Simulation summary

AlMoV₂ [P4/mmm, No. 123] by DFT-r2SCAN → energy above the convex hull 72 meV per atom, cohesive energy 4.85 eV/atom, density of states at the Fermi level 0.61 per eV per atom, γ_band 5.76 mJ/(mol K²), mass per unit volume 6.42 g cm⁻³